Calculated properties

According to mBEEF, cubic FeCaSrBaSe6 (F-43m) has a cell volume (40 atoms) of 1107 Å³.